{"compound": "orthorhombic Ti3GeN", "space_group": "Cmcm", "method": "PBEsol+DMFT at 600 K with a fixed double counting, paramagnetic", "paramagnetic DMFT band gap [eV]": 0.0, "m*/m_band (DMFT)": 1.18, "Sommerfeld parameter γ per f.u. in dynamical mean-field theory (DMFT) [mJ/(mol K²)]": 7.2, "largest instantaneous local magnetic moment along one axis from DMFT [μ_B]": 1.59, "largest persistent on-site moment along one axis in the paramagnetic DMFT solution [μ_B]": 0.11}
{"compound": "Li8Mn3Sn4O15", "space_group": "Cm", "system": "double counting: following, kelvin: 600", "method": "r²SCAN+DMFT at 600 K, paramagnetic", "paramagnetic DMFT band gap [eV]": 2.5, "largest persistent on-site moment along one axis in the paramagnetic DMFT solution [μ_B]": 4.76, "largest instantaneous local magnetic moment along one axis from DMFT [μ_B]": 4.78}
{"compound": "tetragonal titanium tin antimonide (Ti4SnSb)", "space_group": "I4mm", "method": "r²SCAN+DMFT at 600 K with a fixed double counting, paramagnetic", "paramagnetic DMFT band gap [eV]": 0.0, "m*/m_band (DMFT)": 1.38, "instantaneous local moment (DFT+DMFT) [μ_B]": 1.673, "DMFT persistent local moment [μ_B]": 0.32}
{"compound": "orthorhombic technetium cobalt boride (TcCo2B)", "space_group": "Cmcm", "system": "double counting: fixed, bands: pbesol, kelvin: 600", "method": "PBEsol+DMFT at 600 K with a fixed double counting, paramagnetic", "paramagnetic DMFT band gap [eV]": 0.0, "m*/m_band (DMFT)": 1.62, "Sommerfeld parameter γ per f.u. in dynamical mean-field theory (DMFT) [mJ/(mol K²)]": 20.1, "largest persistent on-site moment along one axis in the paramagnetic DMFT solution [μ_B]": 0.41, "largest instantaneous local magnetic moment along one axis from DMFT [μ_B]": 1.75}
{"compound": "CdI2-type CoO2", "system": "u: 12.0, double counting: following, kelvin: 600", "method": "PBEsol+DMFT at 600 K with U = 12 eV, paramagnetic", "paramagnetic DMFT band gap [eV]": 0.0, "m*/m_band (DMFT)": 2.30, "Sommerfeld parameter γ per f.u. in dynamical mean-field theory (DMFT) [mJ/(mol K²)]": 20.6, "largest persistent on-site moment along one axis in the paramagnetic DMFT solution [μ_B]": 0.80, "largest instantaneous local magnetic moment along one axis from DMFT [μ_B]": 1.60}
{"compound": "trigonal V-Ga-Sn compound V9GaSn2", "space_group": "P-3c1", "system": "double counting: fixed, bands: pbesol, kelvin: 600", "method": "PBEsol+DMFT at 600 K with a fixed double counting, paramagnetic", "paramagnetic DMFT band gap [eV]": 0.0, "m*/m_band (DMFT)": 1.45, "Sommerfeld parameter γ per f.u. in dynamical mean-field theory (DMFT) [mJ/(mol K²)]": 79.0, "largest persistent on-site moment along one axis in the paramagnetic DMFT solution [μ_B]": 0.50, "largest instantaneous local magnetic moment along one axis from DMFT [μ_B]": 1.99}
{"compound": "monoclinic nickel iridium antimonide (Ni3IrSb8)", "space_group": "P2/m", "method": "r²SCAN+DMFT at 600 K with a fixed double counting, paramagnetic", "paramagnetic DMFT band gap [eV]": 0.0, "m*/m_band (DMFT)": 1.08, "largest instantaneous local magnetic moment along one axis from DMFT [μ_B]": 0.99, "largest persistent on-site moment along one axis in the paramagnetic DMFT solution [μ_B]": 0.05}
{"compound": "rhombohedral La-V-Co compound La2VCo16", "space_group": "R3m", "method": "r²SCAN+DMFT at 600 K with a fixed double counting, paramagnetic", "paramagnetic DMFT band gap [eV]": 0.0, "largest instantaneous local magnetic moment along one axis from DMFT [μ_B]": 1.89, "largest persistent on-site moment along one axis in the paramagnetic DMFT solution [μ_B]": 0.56}